First-principles data

α-WSi$_{2}$ (start: PBEsol) was studied in G₀W₀@PBEsol, where its G0W0/PBEsol hot-electron lifetime at 2 eV equals 24.5 fs, its PBEsol+G₀W₀ inelastic mean free path (IMFP) of 2 eV electrons equals 14.2 nm, its τ$_{h}$ at 2 eV (G₀W₀, PBEsol starting point) equals 24.1 fs, its inelastic mean free path λ$_{h}$ for holes at 2 eV from one-shot GW with a PBEsol starting point equals 10.9 nm and its PBEsol+G₀W₀ inelastic mean free path (IMFP) of 5 eV electrons equals 3.4 nm.
Ni$_{2}$Se (space group Cmcm, orthorhombic) (start: PBEsol) was studied in G₀W₀@PBEsol, where its G0W0/PBEsol hot-electron lifetime at 2 eV equals 3.3 fs, its PBEsol+G₀W₀ inelastic mean free path (IMFP) of 2 eV electrons equals 1.88 nm, its τ$_{h}$ at 2 eV (G₀W₀, PBEsol starting point) equals 1.6 fs, its inelastic mean free path λ$_{h}$ for holes at 2 eV from one-shot GW with a PBEsol starting point equals 0.2 nm and its PBEsol+G₀W₀ inelastic mean free path (IMFP) of 5 eV electrons equals 1.1 nm.
MnCoGa (space group I4mm) was studied in G₀W₀@PBEsol, where its G0W0/PBEsol hot-electron lifetime at 2 eV equals 3.0 fs, its PBEsol+G₀W₀ inelastic mean free path (IMFP) of 2 eV electrons equals 1.1 nm, its PBEsol+G₀W₀ inelastic mean free path (IMFP) of 5 eV electrons equals 1.1 nm, its τ$_{h}$ at 2 eV (G₀W₀, PBEsol starting point) equals 4.1 fs, its inelastic mean free path λ$_{h}$ for holes at 2 eV from one-shot GW with a PBEsol starting point equals 0.6 nm and its PBEsol-based G₀W₀ electron inelastic mean free path ratio (majority over minority spin) at 2 eV equals 15.9.